Computed values

* RbYTe2O6 (space group Pnma): r2SCAN volume of the unit cell (Z = 4) 727.2 Å³
* Ti8ON7 (space group Fm-3m): r2SCAN unit cell volume 610.6 Å³, number of formula units Z 4
* AuCoBa2N (space group P4/mmm): PET-OMat-S (machine-learned potential) volume of the conventional unit cell 120.7 Å³, number of atoms in the cell 5, volume per atom 24.13 Å³
* Al4NPAs2 (space group R3m): PBEsol cell volume V (hexagonal axes) 453.3 Å³, number of atoms in the cell 24, volume per atom 18.89 Å³
* K2PbCuCl6 (space group Fm-3m): SevenNet-0 (machine-learned potential) unit cell volume (Z = 4) 1166 Å³, volume per atom 29.16 Å³
* TlRbI3Br (space group I4mm): r2SCAN volume of the unit cell 543.6 Å³, number of formula units Z 2
* Cu2Pd5NiMg8 (space group P2/m): EAM (force field) cell volume V (16 atoms) 283.0 Å³
* VS2 (space group P42/mnm): MACE-MPA-0 (machine-learned potential) volume of the unit cell 103.0 Å³, number of formula units Z 2, volume per atom 17.16 Å³